Calculated properties

the BaV3O8(001) surface (space group P21/m, monoclinic) (slab: large) was studied in the study of adsorption in HSE06+D4 (starting from r2SCAN's structures), where its ΔE_ads(OH) at the HSE06-D4 level equals 1.67 eV.